First-principles data

formula; symmetry; functional; ε′(633 nm); Im(ε) at 633 nm
Ga₃Sr; No. 194; DFT (r2SCAN); -2.6; 15